First-principles data

Within r²SCAN, Ni2BiO4 (Fd-3m) (remark: the magnetic order is undecided) is found to have a magnetic moment per formula unit of 3.1 μB.
Within r2SCANh, W2Pb3O9 (R-3m) is found to have a magnetic moment per formula unit of 0.00 μB.
LiVO(PO4) (Cmme) was studied in r²SCAN, where its magnetic moment per formula unit equals 0.00 μB.
Within PBEsol, Rh2BiSb (P-6m2) is found to have a magnetic moment per formula unit of 0.00 μB.
Co5Ca (P6/mmm) was studied in BEEF-vdW, where its magnetic moment per formula unit equals 7.87 μB.
Within r²SCAN, VFeMn2O6 (P-1) is found to have a magnetic moment per formula unit of 0.00 μB.
Al2BaTe4 (Fddd) was studied in r2SCAN+rVV10, where its magnetic moment per formula unit equals 0.00 μB.
RuMnP (P4/nmm) was studied in r2SCAN+rVV10, where its magnetic moment per formula unit equals 0.00 μB.